Calculated properties

Formula & Symmetry & Functional & Highest polar longitudinal frequency [cm-1] \\
\hline
F4 Pd1 & Fdd2 & r2SCAN meta-GGA & 687 \\
Ga4 Ge1 Sb2 Se1 & I-42m & r2SCAN and r2SCAN+rVV10 & 271 \\